At the r²SCAN with HSE06 band edges level, a niobium vacancy in double perovskite Ba2InNbO6 (remark: further charges may be stable) shows a N_unpaired (q = +3) of 2, a N_unpaired (q = +2) of 1, a N_unpaired (q = 0) of 1, a N_unpaired (q = -1) of 0.00 and a N_unpaired (q = -5) of 0.00.